1. MgMnV(BO3)2 (Pnn2): r2SCAN lead of parallel spins over the best other order -67 meV per magnetic atom